Task: estimate the PET-OMat-S (machine-learned potential) result for MgVO3 (Cmcm).
Answer: unit cell volume 290.1 Å³ and number of formula units Z 4

Task: estimate the r2SCAN-L result for Cu$_{3}$Mg (Pm-3m).
Answer: unit cell volume 52.43 Å³ and number of atoms in the cell 4

Q: What does r2SCAN meta-GGA give for MnPd$_{6}$In (P4/mmm)?
A: The unit cell volume (Z = 1) is 123.1 Å³.

Task: estimate the HSE06+D3 result for C$_{16}$H$_{4}$F$_{6}$P$_{2}$O$_{2}$ (P-1).
Answer: volume of the conventional unit cell 366.5 Å³, number of atoms in the cell 30 and volume per atom 12.22 Å³

Task: estimate the GGA-PBEsol result for Mg$_{2}$AlIn$_{3}$Se$_{8}$ (R-3m).
Answer: unit cell volume (hexagonal axes) 1040 Å³, number of formula units Z 3 and volume per atom 24.77 Å³

Task: estimate the r2SCAN meta-GGA result for Au2Rh2Ge2Se5S3 (Cm).
Answer: volume of the unit cell 571.2 Å³ and number of atoms in the cell 28

Task: estimate the r2SCAN meta-GGA result for Zr$_{2}$WAg (P4/mmm).
Answer: unit cell volume (4 atoms) 78.43 Å³

Q: What does MS-PBEl give for Pt3In (R-3m)?
A: The conventional cell volume (hexagonal axes) is 190.5 Å³, the number of formula units Z is 3 and the volume per atom is 15.88 Å³.